Simulation summary

| Formula | Space group | Case | Functional | Remark | Result |
|---|---|---|---|---|---|
| SrFeSbO6 | P312, #149 | - | hybrid DFT (HSE06) | - | theoretical band gap E_g 3.0 eV |
| Ni7InSi16 | Fm-3m, #225 | indium dissolved at low concentration | DFT (r2SCAN) | with the In on Si | enthalpy of solution of the dopant 0.68 eV; dopant solution energy at the solubility limit 0.68 eV; dopant relaxation volume 8.7 Å^3; binding energy E_bind between a dopant atom and a vacancy 0.14 eV |
| Ca8AsP3I4 | R-3m, #166 | C at the As position (C_As) | r²SCAN+rVV10 with HSE06 band edges | - | unpaired electron number in the q = +1 state 2; unpaired electron number in the q = 0 state 1; unpaired electron number in the q = -1 state 0.00 |
| Al2BAs3 | I-4m2, #119 | on the lattice of Al2BP3 | DFT (LDA) | - | lowest zone-center optical phonon frequency (negative if imaginary) 48.34 1/cm |
| F-43m AlAs (110) deposited on R3m MoS2 (0001) | - | - | r²SCAN+rVV10 | - | work of separation 0.25 J/m^2; shortest interfacial contact distance 3.45 angstrom; interface dipole potential -0.11 eV |
| Tb2OSeF2 | P63/m | at 300 K | DFT (r2SCAN) | - | wavenumber below which vibrational modes carry 50% of the heat current 49 1/cm; wavenumber below which vibrational modes carry 90% of the heat current 137 1/cm |
| AgZn3InS5 | P1, #1 | - | r²SCAN+SOC | - | intrinsic conductivity per unit relaxation time (σ/τ) along the best-conducting principal axis at T = 900 K 0.00014 ×10¹⁸ per Ω m s; σ/τ (no doping, second principal direction, T = 900 K) 0.00013 ×10¹⁸ per Ω m s; undoped conductivity-to-relaxation-time ratio in the third most conductive principal direction at 900 K 0.00012 ×10¹⁸ per Ω m s |
| MnGaAlO4 | Cmcm, #63 | at 300 K | r²SCAN+U | - | Λ_median of heat-carrying phonons 41 nm; median phonon group velocity (heat-carrying modes) 3.6 km/s; median lifetime of heat-carrying phonons 9.2 ps |